Simulation summary

hcp Cd [P6₃/mmc], at p = 4 GPa by PBE+D4 -> softest optical mode frequency at q = 0 (negative if unstable) 50.42 cm^-1
ceria (CeO₂), +1% (001) biaxial strain by r²SCAN -> softest optical mode frequency at q = 0 (negative if unstable) 258.8 cm^-1
Mn₃Pd₁₁ [Cmmm] by GGA-PBE -> largest local moment 3.95 Bohr magnetons, magnetisation μ0M 0.25 T, Fermi-level spin polarization magnitude 2 %, E(lowest non-FM order) − E(FM) -6 meV per magnetic atom
Rb₂Cu₂SnTe₄ [Fmm2] by r²SCAN -> electron density-of-states effective mass 0.453 mₑ, lightest principal electron mass 0.44 mₑ, electron effective mass in the heaviest direction 0.50 mₑ, energy separation to the next conduction band at the CBM 2.16 eV, hole DOS mass 1.586 mₑ, smallest principal effective mass of holes 0.384 mₑ